Simulation summary

monoclinic lutetium borate (P2$_1$) by r2SCANh → unit cell volume (10 atoms) 100.7 Å³